First-principles data

Compound & Symmetry & Functional & Remark & Total spin moment per formula unit [μB] \\
\hline
MnCoFe4O8 & F-43m, No. 216 & PBE+U & - & 27.99 \\
RbLiUCl6 & P-31c & r²SCAN+U & - & 2.00 \\
NaPdSn2F11 & C2/m, No. 12 & r²SCAN & - & 0.00 \\
RbLaTe4 & P4/nbm, No. 125 & r²SCAN+rVV10 & - & 0.00 \\
Pr2Mn3CoGe4 & P-4m2 & r²SCAN & 4f moments left out & 4.52 \\
Bi2UO6 & Pca21, No. 29 & r²SCAN & - & 0.00 \\
CoRh3Pt & Cmcm & r²SCAN & - & 0.00 \\
CrO2Cl2 & Fmm2, No. 42 & GGA-PBE & - & 0.00 \\
Fe2CoGa4 & C2/m, No. 12 & r²SCAN & - & 0.00 \\
ZnCrF6 & R-3 & HISS & - & 2.0 \\
Sr24YSi7O8 & Pm & r²SCAN+rVV10 & the magnetic order is undecided & 4.99 \\
Fe2PtNi & C2/m, No. 12 & RPBE & another spin order may be lower & 6.55 \\